DFT results

| compound | space group | case | theory | result |
|---|---|---|---|---|
| IrZn4 | C2/c, No. 15 | - | r²SCAN | Ir 5d electron count per atom (filled states) 8.6; Ir 5d-band center vs. E_F (occupied states) -2.80 eV; Zn 3d electron count per atom (filled states) 10; Zn 3d-band center vs. E_F (occupied states) -7.69 eV |
| ZnPtF6 | R-3, No. 148 | V_F | r2SCAN with HSE06 band edges | number of unpaired electrons in the +1 charge state 0.00; number of unpaired electrons in the 0 charge state 1; number of unpaired electrons in the -1 charge state 0.00 |
| Tl4HgF4 | I4/m, No. 87 | - | r2SCAN+rVV10 shifted to the HSE06 gap | refractive index at 589 nm (E ⊥ c) 2.41; index of refraction for c-polarized light (589 nm) 2.48 |
| RuS3Cl8 | P-1, No. 2 | - | r2SCAN+rVV10 | zz component of the Ru electric-field-gradient tensor in its principal axis system -5.97 ×10²¹ V/m²; EFG asymmetry (Ru) 0.15; Ru NQCC (absolute value) 66.4 MHz; highest NQR transition frequency for Ru 19.8 MHz |